| crystal | space group | method | remark | total magnetic moment per atom [μ_B/atom] |
|---|---|---|---|---|
| RuCs2Cl5Br | I4mm | DFT-r2SCAN | - | 0.2 |
| TaCs2Br4F2 | C2/m | r2SCAN+rVV10 | - | 0.0 |
| ReCo2Si | Fm-3m | DFT-HSE06 | - | 1.2 |
| SnCo3La3 | P6_3/m | DFT-r2SCAN | - | 0.0 |
| Sr3N2 | P-3m1 | DFT-r2SCAN | - | 0.0 |
| TaCrBa2S6 | R-3m | DFT-r2SCAN | - | 0.0 |
| UAuNaTe3 | Cmcm | r2SCAN+rVV10 | - | 0.0 |
| Co5Pt2 | C2/m | DFT-PBEsol | - | 1.3 |
| C2H6MnO6P2 | P-1 | r2SCAN+rVV10 | - | 0.3 |
| Cr2MoGe | Ama2 | DFT-r2SCAN | - | 0.0 |
| AlPtFeMn | F-43m | WC | - | 1.0 |
| Cu2Bi5O12 | C2/m | DFT-r2SCAN | - | 0.3 |
| Sr2ZrSe4 | P63/mmc | DFT-r2SCAN | - | 0.0 |
| BeP2 | P2_1/c | DFT-HSE06 | - | 0.0 |
| alpha-Sm | - | BEEF-vdW | 4f moments left out | 0.0 |
| PbCoCu2Se4 | I-42m | DFT (LDA) | - | 0.3 |
| AlGa2Mn3 | Cmmm | r2SCAN+rVV10 | - | 1.4 |
| RuCaSi | P4/nmm | DFT-r2SCAN | - | 0.0 |
| Fr2Gd4Cu4S9 | C2/m | DFT-r2SCAN | - | 0.0 |
| LiNO3 | P4_332 | DFT-r2SCAN | - | 0.0 |
| Ru2Rb3O8 | R-3m | DFT-r2SCAN | - | 0.2 |
| VHfS2Se2 | C2/m | r2SCAN+rVV10 | - | 0.2 |
| In3Pd2Lu3 | P-62m | DFT-r2SCAN | - | 0.0 |
| Sn2BeN2 | P2_12_12_1 | r2SCAN+rVV10 | - | 0.0 |